Q: What does r2SCAN+rVV10 give for the TaNi2(001)/Ag2ZnSiS4(010) interface?
A: The smallest cross-interface atomic separation is 2.20 Å and the dipole potential step across the interface is 0.20 eV.

Task: estimate the r2SCAN+rVV10 result for P3121 BiPO4(10-10) on I-4 BPO4(100).
Answer: smallest cross-interface atomic separation 1.42 Å

Task: estimate the r2SCAN+rVV10 result for the cubic TaN(100)/ScPtSb(110) interface, coincidence cell 2.
Answer: smallest cross-interface atomic separation 2.36 Å and dipole potential step across the interface -1.21 eV

Task: estimate the r2SCAN+rVV10 result for the SrNbO3(100)/AlAs(110) interface.
Answer: smallest cross-interface atomic separation 1.80 Å and dipole potential step across the interface -1.63 eV